Computed values

Compound  Method  Random-phase approximation (RPA) energy referenced to the alternative crystal structure [meV/atom]
akimotoite (magnesium metasilicate)  the RPA on two polymorphs (on r²SCAN's orbitals)  99